DFT results

PBE predicts that tetragonal W2N [I41/amd] has a density of states within about 0.2 eV of the Fermi energy of 0.568 states/eV per atom.